Simulation summary

| formula | space group | functional | result |
|---|---|---|---|
| Ag5Te3 | I4/mcm | r2SCAN+rVV10 | plasma frequency 2.98 eV; rms Fermi velocity 7.03 ×10⁵ m/s; resistivity times mean free path 42.1 ×10⁻¹⁶ Ω m²; lowest plasma frequency 2.49 eV; highest plasma frequency 3.76 eV; resistivity times mean free path along best axis 30.2 ×10⁻¹⁶ Ω m² |
| Rh2GaAl | P4/mmm | r2SCAN meta-GGA | plasma frequency 4.98 eV; rms Fermi velocity 7.03 ×10⁵ m/s; resistivity times mean free path 16.5 ×10⁻¹⁶ Ω m²; lowest plasma frequency 4.66 eV; highest plasma frequency 5.14 eV; resistivity times mean free path along best axis 15.7 ×10⁻¹⁶ Ω m² |
| Cu3ZrTe4 | P-43m | r2SCAN+rVV10 | plasma frequency 2.43 eV; rms Fermi velocity 2.86 ×10⁵ m/s; resistivity times mean free path 24.7 ×10⁻¹⁶ Ω m² |
| LaPdAu11 | C2/m | r2SCAN meta-GGA | plasma frequency 4.17 eV; rms Fermi velocity 6.77 ×10⁵ m/s; resistivity times mean free path 20.6 ×10⁻¹⁶ Ω m²; lowest plasma frequency 3.33 eV; highest plasma frequency 4.62 eV; resistivity times mean free path along best axis 17.4 ×10⁻¹⁶ Ω m² |
| ThRuIn | C2/m | r2SCAN meta-GGA | plasma frequency 2.83 eV; rms Fermi velocity 4.14 ×10⁵ m/s; resistivity times mean free path 27.7 ×10⁻¹⁶ Ω m²; lowest plasma frequency 2.49 eV; highest plasma frequency 3.33 eV; resistivity times mean free path along best axis 21.1 ×10⁻¹⁶ Ω m² |
| tau-Co₂₁Al₂B₆ | - | r2SCAN meta-GGA | plasma frequency 2.65 eV; rms Fermi velocity 1.83 ×10⁵ m/s; resistivity times mean free path 16.4 ×10⁻¹⁶ Ω m²; spin polarisation of current 59 % |
| MgAg2Ga4 | Imm2 | r2SCAN meta-GGA | plasma frequency 8.20 eV; rms Fermi velocity 11.8 ×10⁵ m/s; resistivity times mean free path 8.95 ×10⁻¹⁶ Ω m²; lowest plasma frequency 6.80 eV; highest plasma frequency 9.01 eV; resistivity times mean free path along best axis 7.67 ×10⁻¹⁶ Ω m² |
| AgGaSn₂ | P4/mmm | r2SCAN meta-GGA | plasma frequency 8.44 eV; rms Fermi velocity 12.6 ×10⁵ m/s; resistivity times mean free path 9.19 ×10⁻¹⁶ Ω m²; lowest plasma frequency 6.62 eV; highest plasma frequency 9.21 eV; resistivity times mean free path along best axis 7.89 ×10⁻¹⁶ Ω m² |
| Au3In2Bi2 | C2/m | r2SCAN+rVV10 | plasma frequency 5.65 eV; rms Fermi velocity 9.15 ×10⁵ m/s; resistivity times mean free path 14.9 ×10⁻¹⁶ Ω m²; lowest plasma frequency 4.29 eV; highest plasma frequency 6.45 eV; resistivity times mean free path along best axis 12.1 ×10⁻¹⁶ Ω m² |
| CaCuGa | C2/m | r2SCAN meta-GGA | plasma frequency 4.23 eV; rms Fermi velocity 5.63 ×10⁵ m/s; resistivity times mean free path 17.1 ×10⁻¹⁶ Ω m²; lowest plasma frequency 3.43 eV; highest plasma frequency 4.71 eV; resistivity times mean free path along best axis 15.1 ×10⁻¹⁶ Ω m² |
| La₂InSe | Cmcm | r2SCAN+rVV10 | plasma frequency 2.61 eV; rms Fermi velocity 3.56 ×10⁵ m/s; resistivity times mean free path 27.7 ×10⁻¹⁶ Ω m²; lowest plasma frequency 2.02 eV; highest plasma frequency 3.35 eV; resistivity times mean free path along best axis 18.0 ×10⁻¹⁶ Ω m² |
| Mg6Au2Al | Immm | r2SCAN meta-GGA | plasma frequency 4.09 eV; rms Fermi velocity 6.60 ×10⁵ m/s; resistivity times mean free path 21.0 ×10⁻¹⁶ Ω m²; lowest plasma frequency 3.29 eV; highest plasma frequency 4.55 eV; resistivity times mean free path along best axis 18.0 ×10⁻¹⁶ Ω m² |